Simulation summary

Calculations on rhombohedral BaNi(CO₃)₂ in R-3 with r²SCAN+U yield an energy above hull of 34 meV/atom and a density of 4.27 g/cm³.

Calculations on trigonal ScPd₃In₂ in P-3m1 with r²SCAN yield a volume of 17 Å³/atom.

With r²SCAN, we obtain for tetragonal TiCo₂Ge in P4₂/mmc a density of states within about 0.4 eV of the Fermi level of 0.396 states/eV per atom, a spin polarisation near the Fermi level of 78.51 %, a largest spin moment on one atom of 1.190 μB and an energy relative to the Fm-3m order of 215.1 meV/atom.

With r²SCAN+rVV10, we obtain for orthorhombic C₈H₄IO₃Re in P2₁2₁2₁ a nearest neighbours (H–C) of 1.08 Å, a nearest neighbours (C–O) of 1.16 Å, a nearest neighbours (C–C) of 1.42 Å, a nearest neighbours (Re–C) of 1.89 Å and a nearest neighbours (C–I) of 2.08 Å.